Simulation summary

According to PET-OMat-S (machine-learned potential), rhombohedral SnC (R3m, rhombohedral) has a unit-cell volume (hexagonal axes, Z = 12) of 401.8 Å³ and a volume per atom of 16.74 Å³. At the r2SCAN meta-GGA level, monoclinic ScSb$_3$Ga$_4$O$_{12}$ (P2, monoclinic) shows a unit-cell volume (20 atoms) of 260.0 Å³. At the optB86b-vdW level, monoclinic Au$_2$K$_2$P$_2$Se$_6$ (C2/m, monoclinic) shows a unit-cell volume of 642.2 Å³ and a number of formula units Z of 2. According to SCAN, cubic Ag$_2$ScY (Fm$\bar{3}$m, cubic) has a unit-cell volume of 344.8 Å³ and a number of atoms in the cell of 16. At the PBE+D3(BJ) level, monoclinic Nb$_2$PAsS$_6$ (Cm, monoclinic) shows a unit-cell volume of 391.7 Å³, a number of formula units Z of 2 and a volume per atom of 19.59 Å³. At the r²SCAN+U+rVV10 level, Cs2FeSnBr6 (Immm) shows a unit-cell volume of 676.0 Å³ and a number of formula units Z of 2. According to HSE06+D3, rhombohedral Al$_3$CsSb$_2$Te$_2$ (R3m, rhombohedral) has a unit-cell volume (hexagonal axes, Z = 3) of 782.2 Å³. According to r²SCAN+U, orthorhombic Mn$_7$Lu$_2$O$_{10}$ (Cmc2$_1$, orthorhombic) has a unit-cell volume of 871.7 Å³ and a number of formula units Z of 4. According to DFT-LDA, cubic In$_4$SeS$_3$ (Pm$\bar{3}$m, cubic) has a unit-cell volume of 176.2 Å³ and a number of formula units Z of 1. At the r2SCAN meta-GGA level, monoclinic In$_6$S$_7$ (P2$_1$/m, monoclinic) shows a unit-cell volume (Z = 2) of 609.2 Å³ and a volume per atom of 23.43 Å³. According to r2SCAN meta-GGA, orthorhombic Zn$_3$Ni$_2$Ca$_3$ (Pnma, orthorhombic) has a unit-cell volume of 649.3 Å³, a number of atoms in the cell of 32 and a volume per atom of 20.29 Å³. At the r²SCAN+rVV10 level, RaBaPt (P3m1) shows a unit-cell volume (3 atoms) of 138.1 Å³. According to DFT-LDA, tetragonal GaP (P4$_2$/mnm, tetragonal) has a unit-cell volume of 166.5 Å³ and a number of formula units Z of 4. At the DFT-LDA level, D03 AlCu$_3$ shows a unit-cell volume of 186.3 Å³ and a number of atoms in the cell of 16. According to HSE12, hexagonal FeVP (P6$_3$/mmc, hexagonal) has a unit-cell volume (6 atoms) of 65.43 Å³. According to r2SCAN meta-GGA, LaAgPdAu (Pmmm) has a unit-cell volume (Z = 1) of 84.85 Å³.